{"compound": "KS3", "space_group": "No. 14", "method": "r²SCAN+rVV10", "single-crystal elastic constant C44 [GPa]": 8.4, "single-crystal elastic constant C55 [GPa]": 5.3, "single-crystal elastic constant C66 [GPa]": 5.1, "single-crystal elastic constant C15 [GPa]": -1.2, "single-crystal elastic constant C25 [GPa]": -0.4, "single-crystal elastic constant C35 [GPa]": 2.3}
{"compound": "HfMnTe4", "space_group": "No. 10", "method": "r²SCAN+rVV10", "single-crystal elastic constant C44 [GPa]": 12.3, "single-crystal elastic constant C55 [GPa]": 8.0, "single-crystal elastic constant C66 [GPa]": 21.7, "single-crystal elastic constant C15 [GPa]": -5.4, "single-crystal elastic constant C25 [GPa]": 3.6, "single-crystal elastic constant C35 [GPa]": 0.9}
{"compound": "Pb(VO)2(PO4)2", "space_group": "P21/c", "method": "r²SCAN+U", "single-crystal elastic constant C44 [GPa]": 45.8, "single-crystal elastic constant C55 [GPa]": 24.0, "single-crystal elastic constant C66 [GPa]": 34.0, "single-crystal elastic constant C15 [GPa]": 6.1, "single-crystal elastic constant C25 [GPa]": 2.3, "single-crystal elastic constant C35 [GPa]": -1.8}
{"compound": "V3NiO8", "space_group": "No. 5", "method": "r²SCAN+U and HSE06", "single-crystal elastic constant C44 [GPa]": 19.1, "single-crystal elastic constant C55 [GPa]": 19.6, "single-crystal elastic constant C66 [GPa]": 3.6, "single-crystal elastic constant C15 [GPa]": -4.7, "single-crystal elastic constant C25 [GPa]": -1.5, "single-crystal elastic constant C35 [GPa]": 2.4}
{"compound": "Al7Pd4Sr3", "space_group": "No. 12", "method": "DFT (r2SCAN)", "single-crystal elastic constant C11 [GPa]": 112, "single-crystal elastic constant C12 [GPa]": 44.2, "single-crystal elastic constant C13 [GPa]": 35.6, "single-crystal elastic constant C22 [GPa]": 156, "single-crystal elastic constant C23 [GPa]": 35.3, "single-crystal elastic constant C33 [GPa]": 89.8}
{"compound": "CuSmTeS", "space_group": "No. 61", "method": "DFT (r2SCAN)", "single-crystal elastic constant C44 [GPa]": 34.9, "single-crystal elastic constant C55 [GPa]": 45.8, "single-crystal elastic constant C66 [GPa]": 30.1}
{"compound": "Y5As4Se", "space_group": "Immm", "method": "DFT (r2SCAN)", "single-crystal elastic constant C44 [GPa]": 44.3, "single-crystal elastic constant C55 [GPa]": 82.0, "single-crystal elastic constant C66 [GPa]": 44.7}
{"compound": "C12H12F6N4Si", "space_group": "No. 2", "method": "r²SCAN+rVV10", "single-crystal elastic constant C24 [GPa]": 0.1, "single-crystal elastic constant C25 [GPa]": -2.9, "single-crystal elastic constant C26 [GPa]": 2.3, "single-crystal elastic constant C34 [GPa]": 1.7, "single-crystal elastic constant C35 [GPa]": -11.3, "single-crystal elastic constant C36 [GPa]": 6.7}
{"compound": "La6Sb3AsP2", "space_group": "No. 12", "method": "r²SCAN+rVV10", "single-crystal elastic constant C44 [GPa]": 63.3, "single-crystal elastic constant C55 [GPa]": 32.5, "single-crystal elastic constant C66 [GPa]": 29.6, "single-crystal elastic constant C15 [GPa]": 15.2, "single-crystal elastic constant C25 [GPa]": -8.7, "single-crystal elastic constant C35 [GPa]": -8.3}
{"compound": "Ge4SiSe6", "space_group": "No. 9", "method": "r²SCAN+rVV10", "remark": "elastically unstable", "single-crystal elastic constant C46 [GPa]": 6.2}
{"compound": "Ba2LaCu5S6", "space_group": "C2/m", "method": "DFT (r2SCAN)", "single-crystal elastic constant C46 [GPa]": -0.7}
{"compound": "Ru2CoSc3", "space_group": "No. 65", "method": "DFT (r2SCAN)", "single-crystal elastic constant C44 [GPa]": 48.4, "single-crystal elastic constant C55 [GPa]": 49.0, "single-crystal elastic constant C66 [GPa]": 81.3}
{"compound": "InAg2AsSe4", "space_group": "No. 1", "method": "r²SCAN+rVV10", "single-crystal elastic constant C44 [GPa]": 22.3, "single-crystal elastic constant C55 [GPa]": 19.4, "single-crystal elastic constant C66 [GPa]": 15.2, "single-crystal elastic constant C14 [GPa]": 2.1, "single-crystal elastic constant C15 [GPa]": -1.9, "single-crystal elastic constant C16 [GPa]": 3.2}
{"compound": "Cs3In3P4O16", "space_group": "No. 15", "method": "DFT (r2SCAN)", "single-crystal elastic constant C46 [GPa]": 2.6}
{"compound": "Mn7F16", "space_group": "No. 148", "method": "r²SCAN+U", "single-crystal elastic constant C11 [GPa]": 105, "single-crystal elastic constant C12 [GPa]": 54.9, "single-crystal elastic constant C13 [GPa]": 47.4, "single-crystal elastic constant C33 [GPa]": 121, "single-crystal elastic constant C44 [GPa]": 24.5, "single-crystal elastic constant C14 [GPa]": 2.4}
{"compound": "Ir4RhCa2B4", "space_group": "No. 69", "method": "DFT (r2SCAN)", "single-crystal elastic constant C44 [GPa]": 87.1, "single-crystal elastic constant C55 [GPa]": 102, "single-crystal elastic constant C66 [GPa]": 83.7}
{"compound": "Pt6AgIn8", "space_group": "R-3", "method": "DFT (r2SCAN)", "single-crystal elastic constant C15 [GPa]": -9.0}
{"compound": "Ni21Ga2B6", "space_group": "Fm-3m", "method": "DFT (r2SCAN)", "single-crystal elastic constant C11 [GPa]": 355, "single-crystal elastic constant C12 [GPa]": 184, "single-crystal elastic constant C44 [GPa]": 95.7}
{"compound": "Ag2Ba3S4", "space_group": "No. 12", "method": "r²SCAN+rVV10", "single-crystal elastic constant C11 [GPa]": 70.4, "single-crystal elastic constant C12 [GPa]": 39.7, "single-crystal elastic constant C13 [GPa]": 38.0, "single-crystal elastic constant C22 [GPa]": 91.7, "single-crystal elastic constant C23 [GPa]": 23.1, "single-crystal elastic constant C33 [GPa]": 95.7}
{"compound": "dipotassium tetrachlorocobaltate", "space_group": "No. 14", "method": "r²SCAN+U+rVV10", "single-crystal elastic constant C46 [GPa]": -1.2}
{"compound": "Y5Zn", "space_group": "P4/mmm", "method": "DFT (r2SCAN)", "single-crystal elastic constant C11 [GPa]": 85.5, "single-crystal elastic constant C12 [GPa]": 14.4, "single-crystal elastic constant C13 [GPa]": 34.0, "single-crystal elastic constant C33 [GPa]": 66.4, "single-crystal elastic constant C44 [GPa]": 39.6, "single-crystal elastic constant C66 [GPa]": 17.7}
{"compound": "CuRbSe4", "space_group": "No. 19", "method": "r²SCAN+rVV10", "single-crystal elastic constant C44 [GPa]": 9.8, "single-crystal elastic constant C55 [GPa]": 11.6, "single-crystal elastic constant C66 [GPa]": 13.3}
{"compound": "SnNi2Ba", "space_group": "No. 166", "method": "DFT (r2SCAN)", "single-crystal elastic constant C11 [GPa]": 146, "single-crystal elastic constant C12 [GPa]": 67.7, "single-crystal elastic constant C13 [GPa]": 24.5, "single-crystal elastic constant C33 [GPa]": 93.4, "single-crystal elastic constant C44 [GPa]": 13.7, "single-crystal elastic constant C14 [GPa]": -3.4}
{"compound": "Al2MgTe2Se2", "space_group": "No. 1", "method": "r²SCAN+rVV10", "single-crystal elastic constant C44 [GPa]": 29.7, "single-crystal elastic constant C55 [GPa]": 29.6, "single-crystal elastic constant C66 [GPa]": 23.1, "single-crystal elastic constant C14 [GPa]": -0.7, "single-crystal elastic constant C15 [GPa]": -1.1, "single-crystal elastic constant C16 [GPa]": -1.4}
{"compound": "C5H12Br3Cu2N", "space_group": "P-1", "method": "r²SCAN+rVV10", "single-crystal elastic constant C44 [GPa]": 4.7, "single-crystal elastic constant C55 [GPa]": 10.1, "single-crystal elastic constant C66 [GPa]": 7.7, "single-crystal elastic constant C14 [GPa]": 0.7, "single-crystal elastic constant C15 [GPa]": -1.4, "single-crystal elastic constant C16 [GPa]": 1.3}
{"compound": "Cd3Nb", "space_group": "No. 221", "method": "DFT (r2SCAN)", "single-crystal elastic constant C11 [GPa]": 154, "single-crystal elastic constant C12 [GPa]": 80.7, "single-crystal elastic constant C44 [GPa]": 67.8}
{"compound": "Zn(H2PO2)2·H2O", "space_group": "No. 14", "method": "DFT (r2SCAN)", "single-crystal elastic constant C11 [GPa]": 65.6, "single-crystal elastic constant C12 [GPa]": 30.9, "single-crystal elastic constant C13 [GPa]": 24.5, "single-crystal elastic constant C22 [GPa]": 36.5, "single-crystal elastic constant C23 [GPa]": 31.6, "single-crystal elastic constant C33 [GPa]": 51.4}
{"compound": "Zn5AgY6", "space_group": "No. 65", "method": "DFT (r2SCAN)", "single-crystal elastic constant C44 [GPa]": 43.7, "single-crystal elastic constant C55 [GPa]": 45.3, "single-crystal elastic constant C66 [GPa]": 24.9}
{"compound": "Al3AgSc4", "space_group": "No. 47", "method": "DFT (r2SCAN)", "single-crystal elastic constant C11 [GPa]": 102, "single-crystal elastic constant C12 [GPa]": 74.2, "single-crystal elastic constant C13 [GPa]": 72.7, "single-crystal elastic constant C22 [GPa]": 167, "single-crystal elastic constant C23 [GPa]": 6.2, "single-crystal elastic constant C33 [GPa]": 171}
{"compound": "In2CuSc3", "space_group": "No. 123", "method": "DFT (r2SCAN)", "single-crystal elastic constant C11 [GPa]": 119, "single-crystal elastic constant C12 [GPa]": 57.0, "single-crystal elastic constant C13 [GPa]": 61.7, "single-crystal elastic constant C33 [GPa]": 111, "single-crystal elastic constant C44 [GPa]": 63.0, "single-crystal elastic constant C66 [GPa]": 53.5}
{"compound": "Zr3Pd2Zn", "space_group": "P4mm", "method": "DFT (r2SCAN)", "single-crystal elastic constant C11 [GPa]": 179, "single-crystal elastic constant C12 [GPa]": 96.0, "single-crystal elastic constant C13 [GPa]": 115, "single-crystal elastic constant C33 [GPa]": 162, "single-crystal elastic constant C44 [GPa]": 57.0, "single-crystal elastic constant C66 [GPa]": 58.7}
{"compound": "AgRh2Ba6", "space_group": "No. 162", "method": "DFT (r2SCAN)", "single-crystal elastic constant C11 [GPa]": 30.4, "single-crystal elastic constant C12 [GPa]": 13.8, "single-crystal elastic constant C13 [GPa]": 10.2, "single-crystal elastic constant C33 [GPa]": 25.5, "single-crystal elastic constant C44 [GPa]": 6.5, "single-crystal elastic constant C15 [GPa]": -1.8}